1. CaGa3Al in No. 107: DFT-r2SCAN cell volume V 202.1 Å³, number of atoms in the cell 10
2. Pa4Ru7As6 in No. 229: DFT-r2SCAN unit-cell volume 581.4 Å³, number of atoms in the cell 34
3. HfTiInGa in No. 99: DFT-HSE06 cell volume 74.09 Å³, number of formula units Z 1, volume per atom 18.52 Å³
4. Ge2SeTe in R-3m: DFT-PBEsol unit cell volume (hexagonal axes) 281.3 Å³, number of atoms in the cell 12
5. elemental rubidium (Rb) in No. 139: r2SCAN+SOC volume of the conventional unit cell (2 atoms) 189.9 Å³, volume per atom 94.93 Å³
6. TlAl3P4 in No. 156: SG4 unit cell volume (Z = 1) 173.8 Å³
7. TcClF3 in No. 65: r2SCAN+rVV10 volume of the conventional unit cell 322.6 Å³, number of atoms in the cell 20
8. RbAgBr3 in No. 87: DFT-r2SCAN conventional cell volume 627.3 Å³, number of formula units Z 4, volume per atom 31.37 Å³